Cd4Zn3S7 [Imm2] by DFT (PBE) => unit cell volume 655.2 Å³, number of formula units Z 2, volume per atom 23.40 Å³
delafossite ScCuO2 [R-3m] by DFT (r2SCAN) => volume of the conventional unit cell (hexagonal axes, Z = 3) 153.9 Å³
Na2NiAs2 [Cmcm] by DFT (r2SCAN) => unit cell volume (Z = 4) 417.0 Å³
Ni2Ga2Sn [P-3m1] by r2SCAN-L => volume of the unit cell (Z = 1) 77.18 Å³
CsSnSbBr6 [P312] by SCAN => cell volume (Z = 1) 390.4 Å³
Sr2PtO2 [I4/mmm] by hybrid DFT (HSE06) => unit cell volume 172.0 Å³, number of formula units Z 2
Cd3Zn3P4 [P-42m] by PET-OMat-S (machine-learned potential) => conventional cell volume 216.1 Å³, number of atoms in the cell 10
Cd3S2Se [R3m] by DFT (r2SCAN) => cell volume (hexagonal axes) 477.2 Å³, number of atoms in the cell 18
Cd2ZnHgTe4 [Pmm2] by DFT (PBEsol) => unit-cell volume 260.4 Å³, number of formula units Z 1
lithium oxide chloride [Pm-3m] by DFT (r2SCAN) => unit cell volume 57.23 Å³, number of formula units Z 1
CsCl-type InLa [Pm-3m] by r2SCAN-L => unit cell volume (Z = 1) 61.93 Å³
K2CuVSe4 [Fddd] by DFT (r2SCAN) => unit cell volume 1786 Å³, number of atoms in the cell 64, volume per atom 27.90 Å³
LiSrBO3 [P21/c] by AM05 => volume of the unit cell 283.9 Å³, number of atoms in the cell 24
TiV3Al2 [P4/nmm] by DFT (r2SCAN) => conventional cell volume 181.1 Å³, number of atoms in the cell 12, volume per atom 15.09 Å³
TiMo2Si2C5 [P3m1] by OFR2 => unit cell volume (Z = 1) 118.4 Å³, volume per atom 11.84 Å³
SrPd4Zn2Al [R-3m] by DFT (r2SCAN) => volume of the unit cell (hexagonal axes) 426.2 Å³, number of formula units Z 3
antifluorite dilithium telluride [Fm-3m] by PBE+D3(BJ) => unit cell volume 261.1 Å³, number of atoms in the cell 12, volume per atom 21.76 Å³
V4O7F6 [R3] by r2SCAN+U => volume of the unit cell (hexagonal axes, 51 atoms) 978.7 Å³
FeNiPt2 [P4/mmm] by DFT (r2SCAN) => unit cell volume 54.12 Å³, number of formula units Z 1, volume per atom 13.53 Å³
RuRh2Pt [I-4m2] by r2SCAN+SOC => cell volume 112.2 Å³, number of atoms in the cell 8, volume per atom 14.02 Å³
SrCd2Ge2 [I4/mmm] by DFT (PBEsol) => unit cell volume 231.5 Å³, number of atoms in the cell 10, volume per atom 23.15 Å³
ordered Sn0.25Ge0.625Si0.125 [P3m1] by GFN1-xTB (tight binding) => conventional cell volume (8 atoms) 207.7 Å³
TiV3O8 [Cmmm] by SevenNet-0 (machine-learned potential) => conventional cell volume 251.2 Å³, number of formula units Z 2
LiNbO2 [P63/mmc] by r2SCAN+rVV10 => unit cell volume 75.44 Å³, number of atoms in the cell 8